| formula | symmetry | theory | result | experiment |
|---|---|---|---|---|
| Ag1 Lu1 Te2 | R-3m | r2SCAN+rVV10 | crystal density 8.02 g cm⁻³; decomposition energy ΔEd (compound minus competing phases) 61 meV per atom; crystal binding energy relative to isolated atoms 4.13 eV per atom | Ag1 Lu1 Te2 (trigonal, CuScS2 type, P3m1): density 8.06 g/cm³ (X-ray) |
| As1 F6 Li1 | R-3 | hybrid DFT (HSE06) | calculated minimum direct band gap 8.37 eV; crystal density 3.23 g cm⁻³; decomposition energy ΔEd (compound minus competing phases) -120 meV per atom | - |